MoSSe/W<sub>0.5</sub>Mo<sub>0.5</sub>S<sub>2</sub> van der Waals heterostructure | HSE06 with r2SCAN's spin-orbit shift | calculated energy gap of W0.5Mo0.5S2: 2.051 eV | calculated energy gap of MoSSe: 1.938 eV
tin disulfide/molybdenum disulfide van der Waals heterostructure | HSE06 with r2SCAN's spin-orbit shift | calculated energy gap of MoS<sub>2</sub>: 2.07 eV | calculated energy gap of SnS<sub>2</sub>: 2.46 eV
tin diselenide/antimonene van der Waals heterostructure | HSE06 with r2SCAN's spin-orbit shift (remark: unreliable, as it has next to no gap) | calculated energy gap of antimonene: 1.47 eV | calculated energy gap of SnSe<sub>2</sub>: 1.45 eV
CH/tungsten ditelluride van der Waals heterostructure | HSE06 with r2SCAN's spin-orbit shift | calculated energy gap of WTe<sub>2</sub>: 1.14 eV | calculated energy gap of CH: 4.32 eV